Calculated properties

r²SCAN predicts that Na₃Ca₃GaP₄ in P6₃mc has a unit cell volume of 508.9 Å³, a number of atoms in the cell of 22 and a volume per atom of 23.13 Å³.

r²SCAN predicts that Ca₃Co₄Ga₄ in I-43m has a unit cell volume of 401.3 Å³ and a number of formula units Z of 2.

MACE-MPA-0 (machine-learned potential) gives W₂Ag₄CuNi in P4/nmm a unit cell volume (16 atoms) of 247.8 Å³ and a volume per atom of 15.49 Å³.

r²SCAN predicts that ordered CsCl₀.₅Br₀.₅ in P4/mmm has a unit cell volume of 151.9 Å³, a number of atoms in the cell of 4 and a volume per atom of 37.97 Å³.

r²SCAN predicts that Ir₃PdGeSi₃ in Pm has a unit cell volume (Z = 1) of 118.0 Å³.

GGA-PBEsol gives In₂Al₄P₅As in P3m1 a unit cell volume (12 atoms) of 268.9 Å³.

SevenNet-l3i5+D3(BJ) (machine-learned potential) gives LiAgSr₂As₂ in P-4m2 a unit cell volume of 140.8 Å³, a number of formula units Z of 1 and a volume per atom of 23.47 Å³.

WC predicts that LiCu₂SbS₄ in I-42m has a unit cell volume (16 atoms) of 317.6 Å³.

r²SCAN predicts that RhAsS in P2₁3 has a unit cell volume (12 atoms) of 195.9 Å³ and a volume per atom of 16.33 Å³.

DFT-LDA predicts that cubic perovskite strontium titanium oxide has a unit cell volume (5 atoms) of 57.58 Å³.

HSE gives Cu4Si2Te3Se3 in P1 a unit cell volume (12 atoms) of 282.5 Å³ and a volume per atom of 23.54 Å³.

SevenNet-l3i5 (machine-learned potential) predicts that Co2HfSiGe in Cmcm has a unit cell volume (Z = 4) of 278.7 Å³.

GGA-PBE gives 4H hexagonal elemental silver a unit cell volume (4 atoms) of 71.36 Å³.

GGA-PBEsol gives Lu₂AlGaB₈ in Amm2 a unit cell volume of 234.7 Å³ and a number of formula units Z of 2.

PBE+U predicts that Mg₃NiSi₂O₈ in Pmc2₁ has a unit cell volume (Z = 2) of 296.2 Å³.

r²SCAN gives aluminum nitride in P4₂/mnm a unit cell volume (Z = 4) of 86.56 Å³.

SCAN gives thallium bismuth sulfide in R3m a unit cell volume (hexagonal axes, 12 atoms) of 329.5 Å³.

HISS predicts that Ti₅Cu₃ in P4/mmm has a unit cell volume of 119.9 Å³ and a number of atoms in the cell of 8.

GGA-PBEsol gives Ni2B in I4/mcm a unit cell volume (Z = 4) of 102.0 Å³.

r2SCAN+U predicts that Cu₃NiO₄ in P4/mmm has a unit cell volume (Z = 1) of 77.44 Å³.

GGA-PBEsol predicts that zinc blende gallium(III) phosphide has a unit cell volume of 160.7 Å³ and a number of atoms in the cell of 8.

PBE+D3 gives GeSiO4 in Cmmm a unit cell volume of 106.2 Å³ and a number of formula units Z of 2.

r2SCAN+rVV10 gives YHfSnN₃ in C2/m a unit cell volume (48 atoms) of 802.1 Å³.

rev-vdW-DF2 predicts that W2ReS4Te2 in P3m1 has a unit cell volume of 182.9 Å³ and a number of atoms in the cell of 9.